{"formula": "ScSe", "sg": "P63/mmc", "xc": "r2SCAN", "daylight through a 10 nm film [%]": 47, "width of hyperbolic range [eV]": 0.00, "mean interband ε2 from 800 to 2500 nm": 20}
{"formula": "Y₄Sc₃S₈", "sg": "C2/m", "xc": "r2SCAN", "daylight through a 10 nm film [%]": 88, "width of hyperbolic range [eV]": 0.00, "mean interband ε2 from 800 to 2500 nm": 5.1}
{"formula": "YHf₂ZrN₄", "sg": "Imma", "xc": "r2SCAN", "daylight through a 10 nm film [%]": 75, "width of hyperbolic range [eV]": 0.00, "mean interband ε2 from 800 to 2500 nm": 15}
{"formula": "AcRuPN", "sg": "P4/nmm", "xc": "r2SCAN", "daylight through a 10 nm film [%]": 52, "width of hyperbolic range [eV]": 0.07, "mean interband ε2 from 800 to 2500 nm": 1.8}
{"formula": "BaF", "sg": "R3̄m", "xc": "r2SCAN", "daylight through a 10 nm film [%]": 67, "width of hyperbolic range [eV]": 0.00, "mean interband ε2 from 800 to 2500 nm": 13}
{"formula": "BaYPt", "sg": "P4/nmm", "xc": "r2SCAN", "daylight through a 10 nm film [%]": 46, "width of hyperbolic range [eV]": 0.00, "mean interband ε2 from 800 to 2500 nm": 21}
{"formula": "Sr₃Hg₂", "sg": "P4/mbm", "xc": "r2SCAN", "daylight through a 10 nm film [%]": 46, "width of hyperbolic range [eV]": 0.00, "mean interband ε2 from 800 to 2500 nm": 38}
{"formula": "Sc3Zr4TaN8", "sg": "R-3m", "xc": "r2SCAN", "daylight through a 10 nm film [%]": 78, "width of hyperbolic range [eV]": 0.00, "mean interband ε2 from 800 to 2500 nm": 25}
{"formula": "Sr2Au2Zn", "sg": "Immm", "xc": "r2SCAN", "daylight through a 10 nm film [%]": 45, "width of hyperbolic range [eV]": 0.00, "mean interband ε2 from 800 to 2500 nm": 37}
{"formula": "ScS", "sg": "P6₃/mmc", "xc": "r2SCAN", "daylight through a 10 nm film [%]": 54, "width of hyperbolic range [eV]": 0.00, "mean interband ε2 from 800 to 2500 nm": 38}
{"formula": "Ca₄LaS₅", "sg": "I4/mmm", "xc": "r2SCAN", "daylight through a 10 nm film [%]": 90, "width of hyperbolic range [eV]": 0.51, "mean interband ε2 from 800 to 2500 nm": 3.0}
{"formula": "GdRh₂In", "sg": "P4/mmm", "xc": "r2SCAN", "daylight through a 10 nm film [%]": 23, "width of hyperbolic range [eV]": 0.00, "mean interband ε2 from 800 to 2500 nm": 35}
{"formula": "La₃Se₅", "sg": "P6₃/mcm", "xc": "r2SCAN+rVV10", "daylight through a 10 nm film [%]": 74, "width of hyperbolic range [eV]": 1.27, "mean interband ε2 from 800 to 2500 nm": 0.08}
{"formula": "SrCa₆Ag₂", "sg": "C2/m", "xc": "r2SCAN", "daylight through a 10 nm film [%]": 61, "width of hyperbolic range [eV]": 0.00, "mean interband ε2 from 800 to 2500 nm": 27}
{"formula": "SrCa3Au2", "sg": "Pmc21", "xc": "r2SCAN", "daylight through a 10 nm film [%]": 44, "width of hyperbolic range [eV]": 0.00, "mean interband ε2 from 800 to 2500 nm": 30}
{"formula": "Ba₃Sr₂Mg₂Au₄", "sg": "P3̄m1", "xc": "r2SCAN+rVV10", "daylight through a 10 nm film [%]": 47, "width of hyperbolic range [eV]": 0.00, "mean interband ε2 from 800 to 2500 nm": 35}